Computed values

| Crystal | Space group | System | Theory | Remark | Result | expt. |
|---|---|---|---|---|---|---|
| Tl (0001) bonded to Ta-terminated TaN (0001) (ε-TaN type) | - | - | r2SCAN+rVV10 | - | interfacial cleavage energy 2.89 J/m2; interfacial work of adhesion (bounded above by 2γ of the metal) 0.938 J/m2; Young contact angle θY 0 degrees; interfacial separation 2.19 Å | - |
| Mo₂S₅TeW | P3m1 | - | HSE06+D3(BJ) | - | average volume per atom 17.5 Å^3/atom | - |
| Ag₂BaIn₃ | Cmcm | - | r2SCAN | - | interband imaginary permittivity ε″ at 3 eV 12; interband imaginary permittivity ε″ at 5 eV 3.5 | - |
| fluorite CdF₂ | - | - | PBE | - | C33 164 GPa; C44 16.0 GPa; C66 16.0 GPa | C44 21.75 GPa (fluorite, single crystal, 300 K, ultrasonic) |
| B₄Cr₂MnMo₃ | Amm2 | - | r2SCAN | - | G-modulus 197 GPa; Young's modulus (Y) 475 GPa; Poisson's ratio σ 0.21; mass density 7.95 g/cm3; bulk modulus (K) 271 GPa; AU 0.09 | - |
| L12 Tl₃U | - | - | r2SCAN | - | reflectance at 450 nm 61 %; reflectance at 550 nm 69 %; reflectance at 633 nm 72 %; reflectance at 650 nm 72 % | - |
| Hf3CO4 | Cmcm | - | DD-r2SCANH with spin-orbit coupling | - | theoretical band gap Eg 3.93 eV | - |
| Gd₂H₄S | R-3m | temperature: 300, mass of: H, mass: 16.0 | Boltzmann equation in the hybrid HSE06, with H's mass set to 16 | without scattering by spins | average lattice thermal conductivity at 300 K from the Boltzmann transport equation (HSE06, mass of one element changed) 5.91 W/(m K); maximum directional κ_lat at T = 300 K from the phonon BTE with HSE06 force constants and an artificial mass for one element 6.23 W/(m K); lattice thermal conductivity along the least conductive direction at 300 K (BTE, HSE06, atomic mass of one element changed) 5.29 W/(m K); lattice thermal conductivity anisotropy ratio κ_max/κ_min at 300 K (BTE, HSE06, one element's mass changed) 1.18; directionally averaged lattice thermal conductivity of the isotopically pure crystal at 300 K from the Boltzmann transport equation using HSE06, with an altered atomic mass for one element 5.97 W/(m K); lattice thermal conductivity along the a axis at 300 K from the Boltzmann transport equation using HSE06, with the mass of one element altered 6.23 W/(m K) | - |
| C₂MnO₆ | P2₁/c | - | r2SCAN+U | - | electron density-of-states effective mass 2.5 m0; conduction-band effective DOS at 300 K 9.7e+19 cm^-3; energy of the next same-spin conduction band above the lowest conduction band 0.08 eV; exchange splitting between the conduction band minima of the two spin channels 0.72 eV; effective mass (holes) 3.7 m0; DOS effective mass m*_DOS (holes) 4.1 m0 | - |
| AgCuAl2Te4 | I-4 | interstitial Te | r2SCAN+rVV10 with HSE06 band edges | further charges may be stable | unpaired-spin count for q = +1 1; unpaired-spin count for q = 0 0.00; unpaired-spin count for q = -2 0.00 | - |
| KMgHgCl5 | C2/c | - | r2SCAN+rVV10 | - | theoretical Eg (direct) 3.26 eV; theoretical Eg^SOC 3.16 eV | - |
| BaCuLaS₂Te | Cmcm | - | HSE06 | - | theoretical band gap Eg 1.66 eV | - |
| PtV₂ | Fmmm | - | r2SCAN | - | average volume per atom 14.0 Å^3/atom | - |
| rock salt BrLi | Fm-3m | - | r2SCAN | - | bulk modulus 28 GPa | bulk modulus 24.1 GPa (ultrasonic) |
| AlCrO₆Ti | P4₂nm | - | r2SCAN+U | - | principal component of the electric field gradient at the aluminum site 0.50 ×10²¹ V/m²; EFG asymmetry parameter η at the Al site 0.77; Al quadrupolar coupling constant CQ (absolute value) 1.79 MHz; position of the highest-frequency peak in the aluminum NQR spectrum 0.492 MHz; principal component of the electric field gradient at the chromium site 6.31 ×10²¹ V/m²; EFG asymmetry parameter η at the Cr site 0.07 | - |
| NbO₄Tb (1 1 -1) surface | C2/c | outermost layer O, subsurface Tb | r2SCAN | 4f levels left out | average surface stress (fxx + fyy)/2 (positive in tension) 0.9 N/m | - |
| BiSn₂Zn | R3m | - | r2SCAN+rVV10 | - | DOS at the Fermi level 0.37 per eV per atom | - |
| O₄SnZr | Pc | - | HSE06 | - | theoretical Eg (direct) 4.89 eV | - |
| wurtzite ZnO | P63mc | Ga on Zn's site next to Si on Zn's site | r2SCAN | - | lowest energy found at a separation of 4.56 Å relative to the nearest-neighbor pair (charge state +3) -0.42 eV | - |
| Al₂CuNi₂ | P3m1 | - | EAM (force field) | - | minimum optical phonon frequency ω_min at the Γ point (imaginary modes negative) 49.93 cm-1 | - |
| F₂₇H₂₄Mg₈N₆RuTl₃ (1 0 0) surface | P1 | - | r2SCAN | perhaps lowered by a distortion | surface energy σ 0.74 J/m2 | - |
| Rb2KIF6 | P-1 | - | r2SCAN | - | effective mass of electrons 3.10 m0 | - |
| BiIn | P4/nmm | +0.75% [100]/[001] shear strain | r2SCAN | doubtful: it relaxed to a cell whose proportions differ from the given one's by over 8% | electronic DOS in a window of about ±0.2 eV centered on the Fermi energy 0.248 states/eV per atom; Fermi velocity averaged over the Fermi surface 6.518 10⁵ m/s; strain energy 0.119 meV atom⁻¹; shear stress 0.154 GPa | - |
| hexagonal Ga₂S₃ | - | - | r2SCAN | - | maximum longitudinal piezoelectric coefficient e33* 0.07 C/m²; maximum longitudinal piezoelectric strain constant 1.3 pC/N; largest shear piezoelectric modulus d 3.4 pC/N; abs(dh) 2.6 pC/N; effective g33 along the optimum direction 13.5 mV m/N; maximum k_t² 0.1 % | - |